Calculated properties

r²SCAN predicts that Y3RhAu2Zn3 (P-62m) has a mean Bader charge on yttrium atoms of 1.72 e, a mean Bader charge on rhodium atoms of -1.36 e, a mean Bader charge on gold atoms of -1.75 e and a mean Bader charge on zinc atoms of -0.11 e.
r²SCAN+rVV10 predicts that CsSb (P212121) has a mean Bader charge on cesium atoms of 0.71 e and a mean Bader charge on antimony atoms of -0.71 e.
r²SCAN gives RbPb2F7 (Cmmm) a mean Bader charge on rubidium atoms of 0.93 e, a mean Bader charge on lead atoms of 2.04 e and a mean Bader charge on fluorine atoms of -0.72 e.
r²SCAN+rVV10 predicts that Rb2NbS3 (P-1) has a mean Bader charge on rubidium atoms of 0.83 e, a mean Bader charge on niobium atoms of 1.69 e and a mean Bader charge on sulfur atoms of -1.12 e.
r²SCAN+U predicts that CaNi2RuO6 (R3) has a mean Bader charge on calcium atoms of 1.60 e, a mean Bader charge on nickel atoms of 1.38 e, a mean Bader charge on ruthenium atoms of 2.12 e and a mean Bader charge on oxygen atoms of -1.08 e.
r²SCAN gives Pb3Si2B6O16 (P-1) a mean Bader charge on lead atoms of 1.53 e, a mean Bader charge on silicon atoms of 3.33 e, a mean Bader charge on boron atoms of 2.44 e and a mean Bader charge on oxygen atoms of -1.62 e.
r²SCAN gives HfTa2Sn (P21/m) a mean Bader charge on hafnium atoms of 1.26 e, a mean Bader charge on tantalum atoms of 0.15 e and a mean Bader charge on tin atoms of -1.56 e.
r²SCAN gives Ti3NSe3 (P21/m) a mean Bader charge on titanium atoms of 1.60 e, a mean Bader charge on nitrogen atoms of -1.92 e and a mean Bader charge on selenium atoms of -0.96 e.
r²SCAN+rVV10 predicts that AgInTe2 (I-42d) has a mean Bader charge on silver atoms of 0.14 e, a mean Bader charge on indium atoms of 0.83 e and a mean Bader charge on tellurium atoms of -0.49 e.
r²SCAN gives LaCuAl2Si (I4mm) a mean Bader charge on lanthanum atoms of 1.41 e, a mean Bader charge on copper atoms of -1.96 e, a mean Bader charge on aluminum atoms of 1.25 e and a mean Bader charge on silicon atoms of -1.94 e.
r²SCAN gives Li5BrO6 (C2/m) a mean Bader charge on lithium atoms of 0.90 e, a mean Bader charge on bromine atoms of 2.58 e and a mean Bader charge on oxygen atoms of -1.18 e.
r²SCAN gives ScVSi (P4/nmm) a mean Bader charge on scandium atoms of 1.48 e, a mean Bader charge on vanadium atoms of 0.54 e and a mean Bader charge on silicon atoms of -2.02 e.
r²SCAN predicts that Sc2Mo4Al3C3 i-MAX phase has a mean Bader charge on scandium atoms of 1.59 e, a mean Bader charge on molybdenum atoms of 0.34 e, a mean Bader charge on aluminum atoms of 0.07 e and a mean Bader charge on carbon atoms of -1.59 e.
r²SCAN predicts that VWN (P4/nmm) has a mean Bader charge on vanadium atoms of 1.46 e, a mean Bader charge on tungsten atoms of 0.15 e and a mean Bader charge on nitrogen atoms of -1.61 e.
r²SCAN+rVV10 predicts that Tl4TeSe2 (Cmcm) has a mean Bader charge on thallium atoms of 0.51 e, a mean Bader charge on tellurium atoms of -0.50 e and a mean Bader charge on selenium atoms of -0.77 e.
r²SCAN predicts that FeRuIr4 (Cmc21) has a mean Bader charge on iron atoms of 0.74 e, a mean Bader charge on ruthenium atoms of 0.12 e and a mean Bader charge on iridium atoms of -0.22 e.
r²SCAN+rVV10 gives C8H24Cl2CuN4O8 (P-1) a mean Bader charge on nitrogen atoms of -1.10 e, a mean Bader charge on hydrogen atoms of 0.12 e, a mean Bader charge on copper atoms of 1.05 e, a mean Bader charge on carbon atoms of 0.30 e, a mean Bader charge on oxygen atoms of -1.06 e and a mean Bader charge on chlorine atoms of 3.30 e.
r²SCAN predicts that YNi2Al3 (Cmcm) has a mean Bader charge on yttrium atoms of 1.56 e, a mean Bader charge on nickel atoms of -2.57 e and a mean Bader charge on aluminum atoms of 1.19 e.
r²SCAN gives manganese mononitride (MnN) (Pmmn) a mean Bader charge on manganese atoms of 1.41 e and a mean Bader charge on nitrogen atoms of -1.41 e.
r²SCAN predicts that Sc4PTe2Se (P2/m) has a mean Bader charge on scandium atoms of 1.59 e, a mean Bader charge on phosphorus atoms of -2.12 e, a mean Bader charge on tellurium atoms of -1.33 e and a mean Bader charge on selenium atoms of -1.57 e.
r²SCAN predicts that ScZrPdAu (F-43m) has a mean Bader charge on scandium atoms of 1.63 e, a mean Bader charge on zirconium atoms of 1.62 e, a mean Bader charge on palladium atoms of -1.48 e and a mean Bader charge on gold atoms of -1.76 e.
r²SCAN predicts that PdPt5P (P4/mmm) has a mean Bader charge on palladium atoms of 0.11 e, a mean Bader charge on platinum atoms of -0.11 e and a mean Bader charge on phosphorus atoms of 0.45 e.
r²SCAN gives YPt5Sn2 (Immm) a mean Bader charge on yttrium atoms of 1.84 e, a mean Bader charge on platinum atoms of -0.78 e and a mean Bader charge on tin atoms of 1.03 e.
r²SCAN predicts that RbSnPO4 (P21/m) has a mean Bader charge on rubidium atoms of 0.89 e, a mean Bader charge on tin atoms of 1.42 e, a mean Bader charge on phosphorus atoms of 3.85 e and a mean Bader charge on oxygen atoms of -1.54 e.
r²SCAN gives Ni2Cu2Zn (C2/m) a mean Bader charge on nickel atoms of -0.12 e, a mean Bader charge on copper atoms of -0.02 e and a mean Bader charge on zinc atoms of 0.28 e.
r²SCAN+rVV10 gives Ba3Au2As4 (C2/m) a mean Bader charge on barium atoms of 1.35 e, a mean Bader charge on gold atoms of -0.61 e and a mean Bader charge on arsenic atoms of -0.71 e.
r²SCAN predicts that Ni2MnGa (C2/m) has a mean Bader charge on nickel atoms of -0.43 e, a mean Bader charge on manganese atoms of 0.65 e and a mean Bader charge on gallium atoms of 0.20 e.
r²SCAN gives LiPuN2 (I41/amd) a mean Bader charge on lithium atoms of 0.88 e, a mean Bader charge on plutonium atoms of 2.15 e and a mean Bader charge on nitrogen atoms of -1.51 e.
r²SCAN+U+rVV10 predicts that KAg2MnCl8 (P-1) has a mean Bader charge on potassium atoms of 0.88 e, a mean Bader charge on silver atoms of 0.82 e, a mean Bader charge on manganese atoms of 1.60 e and a mean Bader charge on chlorine atoms of -0.52 e.
r²SCAN+rVV10 gives TlCaAsI6 (P312) a mean Bader charge on thallium atoms of 0.62 e, a mean Bader charge on calcium atoms of 1.51 e, a mean Bader charge on arsenic atoms of 0.68 e and a mean Bader charge on iodine atoms of -0.47 e.
r²SCAN predicts that CaY5Mg6 (Immm) has a mean Bader charge on calcium atoms of 1.21 e, a mean Bader charge on yttrium atoms of 0.97 e and a mean Bader charge on magnesium atoms of -1.01 e.
r²SCAN+rVV10 predicts that KBaGaTe3 (Cmcm) has a mean Bader charge on potassium atoms of 0.81 e, a mean Bader charge on barium atoms of 1.41 e, a mean Bader charge on gallium atoms of 0.61 e and a mean Bader charge on tellurium atoms of -0.94 e.